Simulation summary

Formula & Symmetry & Theory & Result \\
\hline
orthorhombic YZr2RhPt2Zn3 & Amm2, orthorhombic & r²SCAN & field gradient Vzz (Y) -4.46 ×10²¹ V/m²; field gradient's asymmetry (Y) 0.11; field gradient Vzz (Zr) -2.88 ×10²¹ V/m²; field gradient's asymmetry (Zr) 0.91; quadrupole coupling size (Zr) 12.3 MHz; highest NQR line (Zr) 3.29 MHz \\
LiBaHgF6 & P312 & r²SCAN & field gradient Vzz (Li) -0.05 ×10²¹ V/m²; field gradient's asymmetry (Li) 0.00; quadrupole coupling size (Li) 0.048 MHz; highest NQR line (Li) 0.024 MHz; field gradient Vzz (Ba) -5.47 ×10²¹ V/m²; field gradient's asymmetry (Ba) 0.00 \\
triclinic Li6Co2O7 & P-1, triclinic & r2SCAN+U & field gradient Vzz (Co) -13.6 ×10²¹ V/m²; field gradient's asymmetry (Co) 0.14; quadrupole coupling size (Co) 138 MHz; highest NQR line (Co) 29.5 MHz \\
BaCuIn2Ge & I4mm & r²SCAN & field gradient Vzz (Ba) 5.91 ×10²¹ V/m²; field gradient's asymmetry (Ba) 0.00; quadrupole coupling size (Ba) 33.7 MHz; highest NQR line (Ba) 16.9 MHz; field gradient Vzz (Cu) -1.70 ×10²¹ V/m²; field gradient's asymmetry (Cu) 0.00 \\
monoclinic Ca4MgRu & C2/c, monoclinic & r²SCAN & field gradient Vzz (Mg) -0.41 ×10²¹ V/m²; field gradient's asymmetry (Mg) 0.59; quadrupole coupling size (Mg) 1.98 MHz; highest NQR line (Mg) 0.560 MHz; field gradient Vzz (Ru) -6.20 ×10²¹ V/m²; field gradient's asymmetry (Ru) 0.44 \\
triclinic FeP2O7 & P-1, triclinic & r2SCAN+U & field gradient Vzz (Fe) -6.70 ×10²¹ V/m²; field gradient's asymmetry (Fe) 0.55 \\
CuSnTeO6 & C2/c & r2SCAN+U & field gradient Vzz (Cu) -20.5 ×10²¹ V/m²; field gradient's asymmetry (Cu) 0.69; quadrupole coupling size (Cu) 109 MHz; highest NQR line (Cu) 58.7 MHz; field gradient Vzz (Sn) 10.6 ×10²¹ V/m²; field gradient's asymmetry (Sn) 0.95 \\
tetragonal PrIrP & I4_1md, tetragonal & r²SCAN & field gradient Vzz (P) -0.59 ×10²¹ V/m² \\
Hf3Co2Rh & Cmmm & r²SCAN & field gradient Vzz (Co) -0.48 ×10²¹ V/m²; field gradient's asymmetry (Co) 0.20; quadrupole coupling size (Co) 4.83 MHz; highest NQR line (Co) 1.03 MHz; field gradient Vzz (Rh) 3.36 ×10²¹ V/m²; field gradient's asymmetry (Rh) 0.48 \\
trigonal LiAcIr2Ga2 & P-3m1, trigonal & r²SCAN & field gradient Vzz (Li) 0.02 ×10²¹ V/m²; field gradient Vzz (Ac) -26.8 ×10²¹ V/m²; field gradient's asymmetry (Ac) 0.00; field gradient Vzz (Ga) 5.93 ×10²¹ V/m²; field gradient's asymmetry (Ga) 0.00; quadrupole coupling size (Ga) 24.5 MHz \\
CsNpOsO6 & Imma & r²SCAN & field gradient Vzz (Cs) -0.27 ×10²¹ V/m²; quadrupole coupling size (Cs) 0.022 MHz; highest NQR line (Cs) 0.004 MHz \\
trigonal BaCaAg2Au2 & P-3m1, trigonal & r²SCAN & field gradient Vzz (Ba) -3.42 ×10²¹ V/m²; field gradient's asymmetry (Ba) 0.00; quadrupole coupling size (Ba) 19.5 MHz; highest NQR line (Ba) 9.75 MHz; field gradient Vzz (Ca) 1.35 ×10²¹ V/m²; field gradient's asymmetry (Ca) 0.00 \\
monoclinic RbNaAgP & P2_1/m, monoclinic & r2SCAN+rVV10 & field gradient Vzz (Rb) 2.37 ×10²¹ V/m²; field gradient's asymmetry (Rb) 0.76; quadrupole coupling size (Rb) 7.66 MHz; highest NQR line (Rb) 4.18 MHz; field gradient Vzz (Na) 1.44 ×10²¹ V/m²; field gradient's asymmetry (Na) 0.25 \\
hexagonal NaTlTe2 & P-6m2, hexagonal & r2SCAN+rVV10 & field gradient Vzz (Na) 0.07 ×10²¹ V/m²; field gradient's asymmetry (Na) 0.00; quadrupole coupling size (Na) 0.166 MHz; highest NQR line (Na) 0.083 MHz; field gradient Vzz (Te) 71.9 ×10²¹ V/m²; field gradient's asymmetry (Te) 0.00 \\
tetragonal RhIr6Pt & P4/mmm, tetragonal & r²SCAN & field gradient Vzz (Rh) -0.59 ×10²¹ V/m²; field gradient's asymmetry (Rh) 0.00 \\
tetragonal SrAgP & I4_1md, tetragonal & r²SCAN & field gradient Vzz (P) -4.50 ×10²¹ V/m²; field gradient's asymmetry (P) 0.12 \\
triclinic C16H26Cl4N2O8Pt & P-1, triclinic & r2SCAN+rVV10 & field gradient Vzz (N) -1.99 ×10²¹ V/m²; field gradient's asymmetry (N) 0.36; quadrupole coupling size (N) 0.984 MHz; highest NQR line (N) 0.828 MHz \\
trigonal ZnInSbF6 & P3, trigonal & r2SCAN+rVV10 & field gradient Vzz (Zn) 3.76 ×10²¹ V/m²; field gradient's asymmetry (Zn) 0.00; quadrupole coupling size (Zn) 11.1 MHz; highest NQR line (Zn) 3.33 MHz; field gradient Vzz (In) -6.71 ×10²¹ V/m²; field gradient's asymmetry (In) 0.00 \\
trigonal Ba3YFe2O9 & P-3m1, trigonal & r2SCAN+U & field gradient Vzz (Y) -1.65 ×10²¹ V/m²; field gradient's asymmetry (Y) 0.00; field gradient Vzz (Fe) 0.80 ×10²¹ V/m²; field gradient's asymmetry (Fe) 0.00 \\
monoclinic Rb2HgCdBr6 & C2/m, monoclinic & r2SCAN+rVV10 & field gradient Vzz (Rb) -2.15 ×10²¹ V/m²; field gradient's asymmetry (Rb) 0.54; quadrupole coupling size (Rb) 6.94 MHz; highest NQR line (Rb) 3.63 MHz; field gradient Vzz (Cd) 6.21 ×10²¹ V/m²; field gradient's asymmetry (Cd) 0.49 \\
orthorhombic NdNiAl4 & Cmcm, orthorhombic & r²SCAN & field gradient Vzz (Ni) 1.55 ×10²¹ V/m²; field gradient's asymmetry (Ni) 0.94; quadrupole coupling size (Ni) 6.06 MHz; highest NQR line (Ni) 3.44 MHz \\
monoclinic NaYAs2O7 & C2, monoclinic & r²SCAN & field gradient Vzz (As) 13.2 ×10²¹ V/m²; field gradient's asymmetry (As) 0.10; quadrupole coupling size (As) 99.3 MHz; highest NQR line (As) 49.7 MHz \\
orthorhombic NbFeSi & Cmcm, orthorhombic & r²SCAN & field gradient Vzz (Nb) -2.34 ×10²¹ V/m²; field gradient's asymmetry (Nb) 1; quadrupole coupling size (Nb) 18.1 MHz; highest NQR line (Nb) 2.76 MHz; field gradient Vzz (Fe) -2.95 ×10²¹ V/m²; field gradient's asymmetry (Fe) 0.06 \\
orthorhombic SrIr2In8 & Pbam, orthorhombic & r²SCAN & field gradient Vzz (Sr) -2.98 ×10²¹ V/m²; field gradient's asymmetry (Sr) 0.62; quadrupole coupling size (Sr) 22.0 MHz; highest NQR line (Sr) 3.55 MHz \\